Calculated properties

ZrLi₂TeO₆ [R3], at a temperature of 600 K
functional: r²SCAN
50% quantile of the κL-weighted phonon frequency distribution: 83 cm^-1
90% quantile of the κL-weighted phonon frequency distribution: 214 cm^-1

Sc₂PtMgO₆ [R-3], at a temperature of 600 K
functional: r²SCAN
50% quantile of the κL-weighted phonon frequency distribution: 80 cm^-1
90% quantile of the κL-weighted phonon frequency distribution: 254 cm^-1